First-principles data

We ran DFT (r2SCAN) on tetragonal LaRh$_2$B$_2$N (I4/mmm) and found that its ε$_1$ at 633 nm is 12 and its imaginary permittivity ε″ at 633 nm is 17.